First-principles data

rhombohedral Li2Mn3I8 [R-3m] by r²SCAN+U+rVV10 → nearest neighbours (Li–I) 2.90 Å, nearest neighbours (Mn–I) 2.91 Å
YAG (Y3Al5O12) [Ia-3d], Ti_Y by r²SCAN with HSE06 band edges → unpaired electrons (charge +1) 0.00, unpaired electrons (charge 0) 1, unpaired electrons (charge -1) 2